First-principles data

At the r²SCAN level, BaLaMgO6Sb (space group #216) shows an average Ba Bader charge of 1.56 e, an average La Bader charge of 2.20 e, an average Mg Bader charge of 1.77 e, an average Sb Bader charge of 3.06 e and an average O Bader charge of -1.43 e. According to HSE06 with spin–orbit coupling, conduction electrons in HgTe2Zn (space group #31) has a thermopower S with 1e+18 carriers/cm³ at 600 K of -254 μV K⁻¹ and a thermopower S with 1e+19 carriers/cm³ at 600 K of -100 μV K⁻¹. At the r²SCAN level, EuGe3Rh(100) surface (space group #107) (EuGe3Rh-terminated, with EuGe3Rh beneath) shows an on-site magnetic moment μ of the outermost Eu atoms of 6.82 μB. At the r²SCAN level, a vacancy of Ca next to interstitial F in CaF2 (space group Fm-3m) (remark: the host may rearrange around v_Ca–F_i(+1)) shows a (+1/0) charge transition level above the VBM of 0.13 eV. According to r²SCAN, InSSe2Y (space group #9) has an average distance from Se to its 4 nearest neighbors of 2.820 Å and an average distance from S to its 4 nearest neighbors of 2.753 Å. At the r²SCAN level, HfIrNiPt (space group #47) shows an unscreened free-carrier plasma energy ħω_p of 4.07 eV, a lowest bare plasma energy over all polarisations of 3.48 eV, a lowest-energy plasmon of 14.06 eV, a solar absorptivity of the opaque material of 45 %, a luminous transmittance T_lum for a 10 nm thin film of 15 % and a hyperbolic bandwidth of 0.00 eV. At the r2SCAN+rVV10 level, Cd3Te4Zn (space group #121) shows a largest phonon frequency in the Brillouin zone of 187 1/cm, a frequency of the uppermost LO branch as q → 0 of 187 1/cm, an average phonon wavenumber of 108 1/cm, a Debye temp. (from avg. phonon frequency) of 207 K, a largest gap in the phonon spectrum of 0 1/cm and a zero-point energy of 20.0 meV/atom. According to r2SCAN+rVV10, Cl8Na2ReTl (space group #10) has a magnetic moment per atom of 0.00 μB per atom. According to r²SCAN, CaFe2O4-type BaLa2O4 has a dimensionless Fröhlich coupling strength for electrons of 3.06, a binding energy of the electron polaron of 177 meV, an effective mass of the electron polaron of 1.7 mₑ, a hole–LO-phonon Fröhlich coupling αh of 7.17 and an average energy of the polar longitudinal-optic modes of 56 meV. At the PET-OMAD-S (machine-learned potential) level, CHf3N3Ta (space group #221) shows a lowest optical phonon frequency at Γ (imaginary shown as negative) of 74.98 1/cm. At the HSE level, Cu2RbS3 (space group #12) shows a calculated bandgap of 1.54 eV. At the r²SCAN level, AlMgNi2 (space group #123) shows a bulk modulus K of 125 GPa. According to r²SCAN, Sc5Co4Ge (space group P4/mmm) has a c13 of 61.93 GPa, a c33 of 167.9 GPa, a c44 of 61.62 GPa, a maximum local spin moment of 1.317 μB, an orbital part of the moment on the most strongly magnetic element of 0.045 μB and a polycrystalline Poisson's ratio ν (Hill average) of 0.245. According to GW (G₀W₀@r2SCAN), In4SeS4 (space group Cm) (start: r²SCAN) has a calculated bandgap of 1.44 eV. At the r2SCAN+rVV10 level, O8P2W (space group #164) shows a bulk modulus K of 90 GPa. At the rVV10 level, a sheet of Hf2TaS3Se3 (space group R3) (2 layers) shows a cleavage energy Ecl of 0.44 J m⁻².